trigonal Sc<sub>5</sub>Zr<sub>10</sub>HgB<sub>28</sub>Bi (P3m1) was studied in r2SCAN meta-GGA, where its unit cell volume equals 501.8 Å³, its number of formula units Z equals 1 and its volume per atom equals 11.15 Å³. Within HSE06 hybrid DFT, tetragonal LaY<sub>2</sub>In<sub>3</sub> intermetallic (P4/mmm) is found to have a unit cell volume of 167.3 Å³ and a number of formula units Z of 1. TaCoCu2 (Pmmn) was studied in r2SCAN meta-GGA, where its conventional cell volume equals 100.7 Å³ and its number of formula units Z equals 2. BaThS2 (R-3m) was studied in r2SCAN meta-GGA, where its unit cell volume (hexagonal axes, 12 atoms) equals 325.8 Å³ and its volume per atom equals 27.15 Å³. Ge2SbAuTe5 (P3m1) was studied in DFT (PBE), where its volume of the conventional unit cell (Z = 1) equals 252.8 Å³. Within DFT (PBEsol), trigonal Pb<sub>2</sub>SnS<sub>2</sub>Se (P-3m1) is found to have a cell volume of 155.3 Å³ and a number of formula units Z of 1. Na2TlSbO4 (I-42m) was studied in LAK, where its cell volume (16 atoms) equals 272.4 Å³. Within HSE06 hybrid DFT, ilmenite-type zinc metasilicate is found to have a cell volume V (hexagonal axes) of 269.2 Å³, a number of atoms in the cell of 30 and a volume per atom of 8.973 Å³. Within DFT (PBEsol), HfZr2N3 (I4/mmm) is found to have a unit cell volume (12 atoms) of 140.0 Å³ and a volume per atom of 11.66 Å³. K<sub>2</sub>Fe(SO<sub>4</sub>)<sub>2</sub>·6H<sub>2</sub>O Tutton salt was studied in r²SCAN+U, where its cell volume V (62 atoms) equals 656.0 Å³ and its volume per atom equals 10.58 Å³. rhombohedral copper antimony disulphide (R3m) was studied in optB88-vdW, where its volume of the unit cell (hexagonal axes, 12 atoms) equals 276.3 Å³ and its volume per atom equals 23.02 Å³. tetragonal HfPd intermetallic (P4/nmm) was studied in DFT (PBEsol), where its unit-cell volume (4 atoms) equals 70.89 Å³ and its volume per atom equals 17.72 Å³. Within r2SCAN meta-GGA, cubic TiCo<sub>2</sub>In intermetallic (Fm-3m) (remark: doubtful) is found to have a unit cell volume (Z = 4) of 221.5 Å³. cubic Li<sub>6</sub>SbO<sub>5</sub>I (F-43m) was studied in r2SCAN meta-GGA, where its volume of the conventional unit cell (Z = 4) equals 671.9 Å³ and its volume per atom equals 12.92 Å³. Within r2SCAN meta-GGA, orthorhombic Cs<sub>2</sub>TlBr<sub>3</sub> (cesium thallium bromide) (Immm) is found to have a unit-cell volume of 536.8 Å³ and a number of atoms in the cell of 12. rhombohedral ZnAlAsSe (R3m) was studied in r2SCAN meta-GGA, where its unit cell volume (hexagonal axes, 12 atoms) equals 273.1 Å³. Within PBE+U, CaFeAlO4 (Ccc2) is found to have a volume of the conventional unit cell of 847.8 Å³ and a number of formula units Z of 8. cubic Cu<sub>2</sub>P (copper phosphide) (Fm-3m) was studied in DFT-LDA, where its unit cell volume equals 154.9 Å³, its number of formula units Z equals 4 and its volume per atom equals 12.90 Å³. Within HSE06 hybrid DFT, tetragonal ZrNbPt<sub>12</sub>Sb<sub>2</sub> (zirconium niobium platinum antimonide) (I4/mmm) is found to have a cell volume V (Z = 2) of 517.5 Å³ and a volume per atom of 16.17 Å³. Within rSCAN, W2Mo3 (R-3m) is found to have a volume of the unit cell (hexagonal axes) of 243.0 Å³ and a number of formula units Z of 3. trigonal Co<sub>2</sub>NiSi<sub>2</sub> (cobalt nickel silicide) (P3m1) was studied in DFT (PBEsol), where its volume of the conventional unit cell equals 123.2 Å³ and its number of formula units Z equals 2. Within MACE-MPA-0 (machine-learned potential), Ni2Cu3In5 (Cm) is found to have a unit cell volume (Z = 2) of 345.2 Å³. Within BEEF-vdW, wurtzite cadmium(II) selenide is found to have a unit-cell volume of 122.1 Å³ and a number of formula units Z of 2. TaTiCN (P4/mmm) was studied in PET-MAD-S 1.6 (machine-learned potential), where its cell volume V equals 41.56 Å³ and its number of formula units Z equals 1. trigonal hafnium(IV) telluride (P-3m1) was studied in DFT-LDA, where its conventional cell volume equals 82.28 Å³ and its number of atoms in the cell equals 3. Within r2SCAN meta-GGA, monoclinic Y<sub>2</sub>C<sub>2</sub>HCl (Cm) is found to have a cell volume of 197.2 Å³ and a number of atoms in the cell of 12. Within r2SCAN meta-GGA, orthorhombic Ta<sub>2</sub>TiFe<sub>3</sub>As<sub>3</sub> (tantalum titanium iron arsenide) (Amm2) (remark: doubtful: it relaxed to a cell whose proportions differ from the given one's by over 8%) is found to have a cell volume V (Z = 2) of 255.5 Å³. Within r2SCAN meta-GGA, Ga2PAs (P3m1) is found to have a cell volume of 257.4 Å³ and a number of atoms in the cell of 12. monoclinic LiFeBO<sub>3</sub> (Cc) was studied in PBE+U, where its unit cell volume equals 486.2 Å³ and its number of atoms in the cell equals 48. YB3C3 (Pm-3n) was studied in HSE06 hybrid DFT, where its unit-cell volume equals 109.1 Å³, its number of formula units Z equals 2 and its volume per atom equals 7.790 Å³. Within DFT (PBEsol), monoclinic SiGe (C2/m) is found to have a conventional cell volume of 514.7 Å³ and a number of formula units Z of 12. Within HSE06 hybrid DFT, tetragonal SrAgGe<sub>3</sub> (strontium silver germanide) (I4mm) is found to have a volume of the conventional unit cell (10 atoms) of 220.6 Å³.